A statistically disordered mixed crystal of Ni0.254Ir0.746 (space group Fm-3m) was studied in r2SCAN, where its mean atomic volume equals 13.4 Å³ per atom.